Calculated properties

formula & space group & theory & result \\
\hline
trigonal Na$_{2}$ZrWCl$_{6}$ & P$\bar{3}$m1, no. 164 & DFT-PBE & unit cell volume (10 atoms) 260.2 Å³; volume per atom 26.02 Å³ \\
rhombohedral Ag$_{2}$In & R$\bar{3}$m, no. 166 & DFT-PBEsol & unit cell volume (hexagonal axes, Z = 3) 168.5 Å³ \\
GeSnO4 & P-4m2 & DFT-PBEsol & unit cell volume 63.87 Å³; number of formula units Z 1 \\
K3CePu3Se8 & R-3m & r²SCAN+rVV10 & unit cell volume (hexagonal axes, 45 atoms) 1424 Å³ \\
Nb2Co & I4/mmm & DFT (LDA) & unit cell volume 89.52 Å³; number of atoms in the cell 6; volume per atom 14.92 Å³ \\
trigonal ZrMoSe$_{3}$Te & P3m1, no. 156 & rVV10 & unit cell volume (6 atoms) 149.0 Å³; volume per atom 24.83 Å³ \\
monoclinic ZrSnO$_{4}$ & P2/c, no. 13 & DFT-r2SCAN & unit cell volume 146.5 Å³; number of atoms in the cell 12 \\
Gd2Hf2O7 & Pmm2 & DFT-r2SCAN & unit cell volume (Z = 4) 581.7 Å³; volume per atom 13.22 Å³ \\